| Compound | Space group | Functional | Remark | Result |
|---|---|---|---|---|
| orthorhombic NdUBr₆ | Amm2, orthorhombic | r2SCAN+rVV10 | - | unit cell volume 478.1 Å³; number of atoms in the cell 16 |
| rhombohedral U₂WC₃ | R-3m, rhombohedral | r²SCAN | - | volume of the unit cell (hexagonal axes, Z = 3) 234.9 Å³; volume per atom 13.05 Å³ |
| tetragonal Au₅GaP | P4/mmm, tetragonal | SCAN+rVV10 | - | volume of the conventional unit cell (Z = 1) 120.1 Å³; volume per atom 17.15 Å³ |
| orthorhombic LiAl₇Ta₁₆O₄₈ | Fmmm, orthorhombic | r²SCAN | - | volume of the unit cell (288 atoms) 3105 Å³ |
| orthorhombic AuC₄P₃ | Ima2, orthorhombic | rev-vdW-DF2 | - | unit cell volume 604.0 Å³; number of formula units Z 4; volume per atom 18.88 Å³ |
| Ag14ZnIn | Amm2 | r²SCAN | - | cell volume V (Z = 2) 556.2 Å³ |
| tetragonal AuGaTe₂ | I4/mcm, tetragonal | PET-MAD-S 1.6 (machine-learned potential) | - | volume of the conventional unit cell (Z = 4) 429.1 Å³ |
| O3-NaVO₂ | - | PBEsol | not the ground state | unit-cell volume (hexagonal axes) 122.5 Å³; number of atoms in the cell 12 |
| PtAl | Pmmn | HSE06 | - | unit cell volume 59.26 Å³; number of formula units Z 2 |
| monoclinic Bi₂Se₃ | C2/m, monoclinic | r2SCAN+D3(BJ) | - | unit-cell volume 290.4 Å³; number of atoms in the cell 10 |
| vacancy-ordered double perovskite Cs2SnBr6 | Fm-3m | PBEsol | - | conventional cell volume 1262 Å³; number of formula units Z 4; volume per atom 35.05 Å³ |
| C40 VSi₂ | - | r²SCAN | - | cell volume 112.4 Å³; number of atoms in the cell 9 |
| trigonal Ni₄Ta₂O₉ | P-3c1, trigonal | PBE+U | - | unit cell volume 326.4 Å³; number of formula units Z 2 |
| rutile SnO2 | P42/mnm | PBE | - | volume of the conventional unit cell (6 atoms) 75.46 Å³ |
| rhombohedral Cs₄Ti₄Ge₃O₁₆ | R3m, rhombohedral | r2SCAN+rVV10 | - | unit-cell volume (hexagonal axes, 81 atoms) 1472 Å³ |
| omeiite (OsAs2) | Pnnm | BEEF-vdW | - | conventional cell volume 105.5 Å³; number of atoms in the cell 6 |
| BaSr3Pt3Au2 | Cmcm | r²SCAN | - | unit cell volume 983.2 Å³; number of formula units Z 4 |
| rhombohedral In₂GaAlS₆ | R3, rhombohedral | MACE-MPA-0 (machine-learned potential) | - | unit-cell volume (hexagonal axes) 610.1 Å³; number of formula units Z 3 |
| monoclinic CoPdNi₂ | C2/m, monoclinic | PBE | - | cell volume V 97.32 Å³; number of formula units Z 2 |
| monoclinic VP₂O₇ | C2/c, monoclinic | r2SCAN+U | - | cell volume 484.0 Å³; number of atoms in the cell 40 |
| orthorhombic SrMgAu₁₀ | Pmmm, orthorhombic | r²SCAN | - | volume of the conventional unit cell 248.2 Å³; number of atoms in the cell 12 |
| tetragonal Sr₂ZrTiO₆ | P4mm, tetragonal | AM05+U | - | cell volume 132.6 Å³; number of formula units Z 1; volume per atom 13.26 Å³ |
| trigonal CdZnTe₂ | P3m1, trigonal | MACE-MPA-0 (machine-learned potential) | - | cell volume 398.8 Å³; number of formula units Z 3; volume per atom 33.24 Å³ |
| monoclinic Pt₆Cu₃Al | P2₁/m, monoclinic | r²SCAN | - | unit-cell volume (Z = 2) 280.6 Å³; volume per atom 14.03 Å³ |
| rhombohedral Mg₄SnO₅ | R-3m, rhombohedral | r2SCAN+rVV10 | - | volume of the conventional unit cell (hexagonal axes) 323.1 Å³; number of formula units Z 3 |
| cubic Y₃GaC | Pm-3m, cubic | r²SCAN | - | cell volume (5 atoms) 114.4 Å³; volume per atom 22.88 Å³ |
| SnV4O9 | P4/n | r2SCAN+U | - | unit cell volume 345.2 Å³; number of formula units Z 2 |
| rhombohedral CaPtO₃ | R-3, rhombohedral | r2SCAN+U | - | cell volume (hexagonal axes, Z = 6) 382.2 Å³ |
| rhombohedral ScAlSiO | R-3m, rhombohedral | SevenNet-l3i5 (machine-learned potential) | - | conventional cell volume (hexagonal axes) 385.2 Å³; number of formula units Z 6 |
| monoclinic ReF₄ | P2/c, monoclinic | r²SCAN | - | unit cell volume 147.4 Å³; number of formula units Z 2 |
| zinc-blende GaAs | F-43m | PBE | - | cell volume 189.6 Å³; number of atoms in the cell 8; volume per atom 23.71 Å³ |
| monoclinic Pb₃ZnSSe₃ | Cm, monoclinic | PBEsol | - | conventional cell volume (16 atoms) 431.5 Å³ |